With r2SCAN, we obtain for Mg16ZnAl12 (I-43m) a colour parameter L* of 94, a CIELAB red-green coordinate a* of -1, a CIELAB yellow-blue coordinate b* of 0.00 and a CIELAB chroma of 1.
Calculations on Y₃Ni₂Al₉ (Immm) with r2SCAN yield a colour parameter L* of 78, a CIELAB red-green coordinate a* of -1, a CIELAB yellow-blue coordinate b* of 2 and a CIELAB chroma of 2.
Calculations on LaMg₂SnGe (I4mm) with r2SCAN yield a colour parameter L* of 77, a CIELAB red-green coordinate a* of 2, a CIELAB yellow-blue coordinate b* of 2 and a CIELAB chroma of 3.
With r2SCAN, we obtain for MgSc₂S₃ (P3̄m1) a colour parameter L* of 73, a CIELAB red-green coordinate a* of -6, a CIELAB yellow-blue coordinate b* of 32 and a CIELAB chroma of 32.
With r2SCAN+rVV10, we obtain for CuSbSe₂ (R3m) a colour parameter L* of 73, a CIELAB red-green coordinate a* of 3, a CIELAB yellow-blue coordinate b* of 4 and a CIELAB chroma of 5.
With r2SCAN, we obtain for Hf₂ZnAl₅ (Pbam) a colour parameter L* of 76, a CIELAB red-green coordinate a* of -3, a CIELAB yellow-blue coordinate b* of -5 and a CIELAB chroma of 6.
With r2SCAN+rVV10, we obtain for HfSe₅ (Cmcm) a colour parameter L* of 74, a CIELAB red-green coordinate a* of 0.00, a CIELAB yellow-blue coordinate b* of 7 and a CIELAB chroma of 7.
Calculations on Eu₂Ir₂GeC (Immm) with r2SCAN yield a colour parameter L* of 70, a CIELAB red-green coordinate a* of 3, a CIELAB yellow-blue coordinate b* of 10 and a CIELAB chroma of 10.